| compound | symmetry | case | theory | result |
|---|---|---|---|---|
| C₄₀H₂₈MnN₂O₆ | P-1 | - | r2SCAN+rVV10 | electron band mass 2.40 m_0 |
| Mg2Si2As3P | C2 | (30-1) surface, ending in As over Mg2Si2AsP | r2SCAN | energy of occupied surface states above the valence band maximum 0.16 eV; unoccupied surface-state depth (Ec − Ess) 0.45 eV; mean tensile surface stress (τ11 + τ22)/2 0.5 N/m |
| SiSe₂ (silicon diselenide) | I-42d | O_Se center, in the growth regime where the defect forms most readily | r2SCAN+rVV10 with HSE06 band edges | formation energy for EF in the middle of the band gap 0.84 eV |
| Ca2MnWO6 | P21/c | (10-1) surface, ending in O over O, O and Ca | r2SCAN+U | magnetic moment within the atomic spheres of the uppermost Mn atoms 3.92 μ_B |